[Boltzmann equation in the hybrid HSE06] orthorhombic Ba2ZrF8 (Pnma), temperature: 300: average phonon linewidth-to-frequency ratio at 300 K from the Boltzmann transport equation with HSE06 = 10.07 %
[Boltzmann equation in the hybrid HSE06] CuPd3O4 (Pmna), temperature: 300: average phonon linewidth-to-frequency ratio at 300 K from the Boltzmann transport equation with HSE06 = 0.40 %, off-diagonal fraction κOD/κL at 300 K from phonon Boltzmann transport at the HSE06 level = 0.46 %